Simulation summary

Task: estimate the r²SCAN+rVV10 result for Y3HgSe2 (space group Immm).
Answer: magnetic moment 0.00 μB/formula unit

Task: estimate the r2SCAN meta-GGA result for Cu2CdSi3Se8 (space group I-4).
Answer: total spin moment per formula unit 0.00 μB

Task: estimate the r²SCAN+rVV10 result for CaICl (space group Pnma).
Answer: net moment 0.00 μB/formula unit

Task: estimate the r2SCAN meta-GGA result for Co9Ge4H2 (space group Fmm2).
Answer: net magnetic moment 0.00 μB per formula unit

Task: estimate the WC result for TbOF (space group Cmme).
Answer: total spin moment 0.00 μB/formula unit

Task: estimate the r²SCAN+D3(BJ) result for LuVPO (space group Pmma).
Answer: total magnetic moment 0.00 μB per formula unit

Task: estimate the r²SCAN+rVV10 result for Li3ScO3 (space group R-3).
Answer: total magnetic moment per formula unit 0.00 μB

Q: What does r2SCAN meta-GGA give for HfWF3 (space group Pmmm)?
A: The total magnetic moment per formula unit is 0.00 μB.

Q: What does r²SCAN+rVV10 give for Cs4CeY3Se8 (space group R-3m)?
A: The total spin moment per formula unit is 1.00 μB.

Q: What does AM05 give for TiCo2Ga (space group Fm-3m)?
A: The M_tot is 0.91 μB per formula unit.

Q: What does r²SCAN+U give for InGaTiO5 (space group Pnma)?
A: The net moment m per formula unit is 0.00 μ_B.

Q: What does SOGGA11 give for MnNi2Sb (space group P4/mmm)?
A: The magnetic moment is 0.00 μB per formula unit.

Task: estimate the r²SCAN+rVV10 result for B2 TiPt (space group Pm-3m).
Answer: magnetic moment 0.00 μB/formula unit

Q: What does r²SCAN+rVV10 give for NaGeVO5 (space group P21/c)?
A: The net moment is 0.00 μB/formula unit.

Task: estimate the HSE06 hybrid DFT result for ScNb3O6 (space group R-3c).
Answer: magnetic moment 0.00 μB per formula unit

Task: estimate the r²SCAN+rVV10 result for LaTaON2 (space group Fmmm).
Answer: total magnetic moment 0.00 μB per formula unit

Task: estimate the DFT (PBEsol) result for Cs4RhO4 (space group C2/m) (remark: another spin order may be lower).
Answer: net moment per formula unit 3.00 μB

Q: What does r2SCAN meta-GGA give for GdLu3S6 (space group P21/m) (remark: the magnetic order is undecided)?
A: The net moment per formula unit is 7.0 μB.

Q: What does r2SCAN meta-GGA give for Na6MnS4 (space group P63mc)?
A: The magnetic moment per formula unit is 0.00 μB.

Task: estimate the r2SCAN meta-GGA result for Ca2MnCo3Si4 (space group C222).
Answer: net moment m per formula unit 0.00 μ_B

Task: estimate the DFT (PBEsol) result for VZr2N3 (space group I4/mmm) (remark: another spin order may be lower).
Answer: magnetic moment 1.26 μB/formula unit

Q: What does r2SCAN meta-GGA give for HfPtAl (space group P-62m)?
A: The total spin moment is 0.00 μB/formula unit.

Task: estimate the r2SCAN meta-GGA result for LiMnGa4 (space group P42/mmc).
Answer: net moment per formula unit 0.00 μB

Task: estimate the r2SCAN meta-GGA result for V2Se3 (space group P21/m).
Answer: M_tot 0.00 μB per formula unit

Q: What does vdW-DF3-opt2 give for scacchite (MnCl2) (space group R-3m) (remark: in its own antiferromagnetic order)?
A: The M_tot is 0.00 μB per formula unit.

Task: estimate the HSE06+D3 result for W4(N2)(N3Br)(N3)22 (space group P1).
Answer: total spin moment 0.00 μB per formula unit

Task: estimate the r²SCAN+rVV10 result for Na2Ga2S3 (space group C2/m).
Answer: magnetic moment 0.00 μB per formula unit

Q: What does r2SCAN meta-GGA give for δ-SrSiO3?
A: The magnetic moment is 0.00 μB per formula unit.

Task: estimate the r2SCAN meta-GGA result for Cs2CaSn4 (space group C2/c).
Answer: total spin moment per formula unit 0.00 μB

Task: estimate the r²SCAN+U result for Sr7Cu16CoO24 (space group P1) (remark: the magnetic order is undecided).
Answer: magnetic moment 3.00 μB per formula unit

Q: What does PBE+U give for Ca2Fe2PbO7 (space group Cmc21)?
A: The net moment m per formula unit is 0.00 μ_B.

Task: estimate the DFT (PBEsol) result for Ti8CoPd3 (space group P4/mmm).
Answer: total spin moment 0.39 μB/formula unit